First-principles data

PBEsol+DMFT predicts that Cu₂GaMnSe₄ [C2, no. 5] has a calculated Eg of 0.00 eV.
DFT-HSE06 predicts that Ba4Se2BrCl [P2/m] has a calculated Eg of 0.00 eV.